Computed values

| Crystal | Functional | Remark | Result | expt. |
|---|---|---|---|---|
| amorphous Nb₀.₈Si₀.₂O₂.₄ on top of 4H-SiC | r2SCAN with hybrid band edges | a learned potential made the glass; this method failed a lab check: barrier for electrons | electron barrier -0.066 eV | - |
| Pm-3m Sc3InN(111) on R3m MoS2(0001) | r2SCAN+rVV10 with HSE06 band edges | this method failed a lab check: a barrier's change between two metals on one substrate | electron barrier 0.56 eV; hole barrier 0.85 eV | - |
| InP(110) contacted by Ta₅B₆ | r2SCAN with HSE06 band edges | this method failed its lab check | electron barrier 0.54 eV; hole barrier 0.79 eV | - |
| I4/m Nb21S8(110) on Fm-3m LiI(100) | r2SCAN+rVV10 with HSE06 band edges | this method failed a lab check: a barrier's change between two metals on one substrate | electron barrier 1.91 eV; hole barrier 3.05 eV | - |
| amorphous Si₀.₇Zn₀.₃O₁.₇ on top of ML WS₂ | r2SCAN with hybrid band edges | a learned potential made the glass; this method failed its lab check | electron barrier 1.746 eV; hole barrier 3.765 eV | - |
| AlGaN₂(0001) contacted by Hf₂Ga₃ | r2SCAN with HSE06 band edges | this method failed its lab check | electron barrier 1.20 eV; hole barrier 2.98 eV | - |
| film of W(110) [Im3̄m] on Sr₂PdO₃(001) [Immm], fit 2 | r2SCAN+rVV10 with HSE06 band edges | this method failed a lab check: a barrier's change between two metals on one substrate | electron barrier 0.943 eV; hole barrier 1.09 eV | - |
| Si(110) contacted by Er₃Si₅, with segregated W | r2SCAN with HSE06 band edges | this method failed its lab check; 4f levels left out | electron barrier 0.53 eV; hole barrier 0.59 eV | - |
| film of TiAl(101) on M′-fergusonite-type YTaO₄(010) | r2SCAN+rVV10 with HSE06 band edges | - | electron barrier 1.12 eV | - |
| amorphous Hf₀.₄Ti₀.₆O₂ on top of Ge | r2SCAN with hybrid band edges | a learned potential made the glass; this method failed its lab check | electron barrier 1.535 eV; hole barrier 2.761 eV | - |
| amorphous Tm₀.₇B₀.₃O₁.₅ on top of 4H-SiC | r2SCAN with hybrid band edges | a learned potential made the glass; this method failed a lab check: barrier for electrons; 4f levels left out | electron barrier 1.005 eV | - |
| film of TiAl(101) on rhombohedral trifluoride-type AlF₃(112̄0) | r2SCAN+rVV10 with HSE06 band edges | - | electron barrier 2.75 eV | - |
| amorphous Zn₀.₈Al₀.₂O₁.₁ on top of GaN | r2SCAN with hybrid band edges | a learned potential made the glass; this method failed a lab check: barrier for electrons | electron barrier 0.036 eV | - |
| film of Mg(101̄0) [P6₃/mmc] on SrSe(100) [Fm3̄m] | r2SCAN+rVV10 with HSE06 band edges | this method failed a lab check: a barrier's change between two metals on one substrate | electron barrier 0.750 eV; hole barrier 2.19 eV | - |
| film of Na(110) on TiO₂(001) (brookite type) | r2SCAN+rVV10 with HSE06 band edges | - | electron barrier 0.31 eV | - |
| I4/mcm Ni2B(101) on P63mc ZnO(10-10) | r2SCAN+rVV10 with HSE06 band edges | this method failed a lab check: a barrier's change between two metals on one substrate | electron barrier 0.144 eV; hole barrier 2.38 eV | - |
| SiGe(001) contacted by RhSb | r2SCAN with HSE06 band edges | this method failed its lab check | electron barrier 0.73 eV; hole barrier 0.30 eV | - |
| O-terminated diamond(001) contacted by Ti₂AlN | r2SCAN with HSE06 band edges | this method failed its lab check | electron barrier 3.02 eV; hole barrier 2.28 eV | - |
| film of Pt(111) on Ga₂O₃(100) (β-gallia type) | r2SCAN+rVV10 with HSE06 band edges | - | electron barrier 1.47 eV | Pt on Ga2O3 (β): Schottky barrier for electrons 1.01 eV (3e+17 carriers per cm³, n-type, ideality factor 1.07, I-V) |
| film of Ti₂O₃(0001) [R3̄c] on GaSb(111)A [F4̄3m] | r2SCAN+rVV10 with HSE06 band edges | this method failed a lab check: a barrier's change between two metals on one substrate | electron barrier 0.33 eV; hole barrier 0.28 eV | - |
| film of HfRu(110) [Pm3̄m] on MgF₂(110) [P4₂/mnm] | r2SCAN+rVV10 with HSE06 band edges | this method failed a lab check: a barrier's change between two metals on one substrate | electron barrier 2.94 eV; hole barrier 6.69 eV | - |
| film of Ti₈C₅(011̄2) [R3̄m] on MgO(100) [Fm3̄m] | r2SCAN+rVV10 with HSE06 band edges | this method failed a lab check: a barrier's change between two metals on one substrate | electron barrier 2.30 eV; hole barrier 4.39 eV | - |
| film of Ir(001) on orthorhombic perovskite-type LaScO₃(100) | r2SCAN+rVV10 with HSE06 band edges | - | electron barrier 2.66 eV | - |
| film of TmIn₃(100) [Pm3̄m] on MgO(100) [Fm3̄m] | r2SCAN+rVV10 with HSE06 band edges | this method failed a lab check: a barrier's change between two metals on one substrate; 4f levels left out | electron barrier 2.12 eV; hole barrier 4.58 eV | - |